compound	symmetry	system	theory	total energy per atom referenced to zero strain [meV per atom]	mean in-plane stress σ_∥ (positive = tensile) [GPa]
In1 N4 Sc3	P-43m	biaxially strained by +1% in the (111) plane, cell otherwise fixed	PET-OMat-S+D3(BJ) (machine-learned potential)	2.897	3.075
O6 Sn1 Sr2 Zr1	I4/m	biaxial ε_∥ = -0.75%, (100) plane	rigid-ion Morse (force field)	1.541	-2.426